LaZnSi (P-6m2); HSE06; cell volume: 68.03 Å³; number of atoms in the cell: 3
Ga2TeSe (P-6m2); PBEsol+D3(BJ); cell volume (8 atoms): 205.4 Å³
ordered W0.5Mo0.5S2 (P-6m2); PBE+D3(BJ); cell volume (6 atoms): 104.0 Å³
TaSi3C3Sn (Pmm2); PET-OMAD-S (machine-learned potential); cell volume (Z = 1): 115.2 Å³
magnesium beryllium selenide (MgBe2Se3) (Cc); r²SCAN; cell volume: 478.0 Å³; number of formula units Z: 4
Sr2SbCl (P4/mmm); SevenNet-l3i5 (machine-learned potential); cell volume: 139.0 Å³; number of atoms in the cell: 4; volume per atom: 34.74 Å³
iron palladium arsenide (FePdAs) (P21/m); r²SCAN; cell volume (6 atoms): 87.84 Å³
zinc gallium selenide (ZnGa2Se4) (Ama2); PET-MAD-S 1.6 (machine-learned potential); cell volume (Z = 4): 681.0 Å³